First-principles data

According to PET-OMat-S (machine-learned potential), L12 FeNi3 has a cell volume of 44.03 Å³ and a number of formula units Z of 1.

At the LAK level, α-quartz-type GaAsO4 shows a cell volume (18 atoms) of 249.3 Å³.

At the r2SCAN meta-GGA level, rhombohedral NaBO2 (space group R-3c) shows a cell volume (hexagonal axes) of 769.0 Å³, a number of formula units Z of 18 and a volume per atom of 10.68 Å³.

According to WC, zinc-blende GaAs has a cell volume (8 atoms) of 184.2 Å³.

At the r2SCAN meta-GGA level, Heusler Co2TiSn shows a cell volume (16 atoms) of 222.1 Å³.

According to r2SCAN meta-GGA, hexagonal Zr3RhAu2Zn3 (space group P-62m) has a cell volume (Z = 1) of 157.4 Å³ and a volume per atom of 17.49 Å³.

According to GGA-PBE, cubic ZnSe has a cell volume of 188.8 Å³ and a number of atoms in the cell of 8.

At the r2SCAN meta-GGA level, tetragonal Sc2C3 (space group I4/mmm) shows a cell volume of 115.1 Å³ and a number of atoms in the cell of 10.